Calculated properties

formula  symmetry  functional  product of resistivity and electron mean free path along the least favourable axis [×10⁻¹⁶ Ω m²]
Pt<sub>5</sub>MgP  P4/mmm, tetragonal  DFT-r2SCAN  15.6